Simulation summary

Task: estimate the MACE-MPA-0 (machine-learned potential) result for Hf2TaPtSi4 in Pmm2 (remark: doubtful: it relaxed to a cell whose proportions differ from the given one's by over 8%; without LO-TO splitting).
Answer: highest phonon wavenumber at q = 0 (without LO–TO splitting) 343 cm⁻¹

Q: What does PET-MAD-S 1.6 (machine-learned potential) give for FrCu3S2 in P-3m1 (remark: doubtful: it relaxed to a cell whose proportions differ from the given one's by over 8%; without LO-TO splitting)?
A: The highest phonon wavenumber at q = 0 (without LO–TO splitting) is 400 cm⁻¹.

Task: estimate the r2SCAN result for Zn2Ga3InO8 in R-3m (remark: without LO-TO splitting).
Answer: highest phonon wavenumber at q = 0 (without LO–TO splitting) 675 cm⁻¹

Task: estimate the LDA result for Co₂CuHf in P4/mmm, No. 123 (remark: without LO-TO splitting).
Answer: highest phonon wavenumber at q = 0 (without LO–TO splitting) 256 cm⁻¹